Q: What does r2SCAN+rVV10 with HSE06 band edges give for tungsten-site niobium in WOF4 in #79 (remark: further charges may be stable)?
A: The number of unpaired electrons (q = 0) is 1 and the number of unpaired electrons (q = -1) is 0.00.